Computed values

We ran r²SCAN+rVV10 on orthorhombic Sr3AlSb3 (strontium aluminum antimonide) [Cmce, no. 64] and found that its m*_DOS (electrons) is 0.48 m_0, its electron effective density of states (Nc) at 300 K is 8.3e+18 per cm³, its gap to the next-higher conduction band is 0.25 eV, its effective mass of holes is 0.70 m_0, its valence-band density-of-states effective mass is 0.88 m_0 and its N_V (300 K) is 2.1e+19 per cm³. When tetragonal NaBiCr2O8 (sodium bismuth chromium oxide) [I-4m2, no. 119] is calculated with r2SCAN meta-GGA, the m*_DOS (electrons) is 3.1 m_0, the electron effective density of states (Nc) at 300 K is 1.4e+20 per cm³, the gap to the next-higher conduction band is 0.41 eV, the effective mass of holes is 5.4 m_0, the valence-band density-of-states effective mass is 6.8 m_0 and the N_V (300 K) is 4.4e+20 per cm³. When triclinic Ba2Fe(HP2O7)(P2O7) [P1, no. 1] is calculated with r²SCAN+U, the m*_DOS (electrons) is 21 m_0, the electron effective density of states (Nc) at 300 K is 2.4e+21 per cm³, the separation between the lowest conduction band and the next one of the same spin is 0.01 eV, the separation between the spin-up and spin-down conduction band minima is 3.31 eV, the effective mass of holes is 11 m_0 and the valence-band density-of-states effective mass is 6.7 m_0. We ran r²SCAN+rVV10 on orthorhombic Cs2CaCl3F [Immm, no. 71] and found that its m*_DOS (electrons) is 0.43 m_0, its electron effective density of states (Nc) at 300 K is 7.1e+18 per cm³, its gap to the next-higher conduction band is 0.29 eV, its effective mass of holes is 3.8 m_0, its valence-band density-of-states effective mass is 6.3 m_0 and its N_V (300 K) is 4e+20 per cm³.